* amorphous Sb22Ge21As19Se38: r2SCAN+rVV10 (remark: a learned potential made the glass; this method failed its lab check; its conductivities tend to be low) Allen-Feldman thermal conductivity at 300 K 0.160 W/(m K), thermal diffusivity at 300 K 0.116 mm²/s
* Ti5TaNb2 (Cm): r²SCAN unscreened plasma energy of free electrons 4.18 eV, least unscreened plasma energy over polarisations 4.06 eV, lowest plasmon 10.21 eV, plasmonic quality −ε1/ε2 at 633 nm 0.05, sunlight absorbed by an opaque piece 37 %, daylight through a 10 nm film 22 %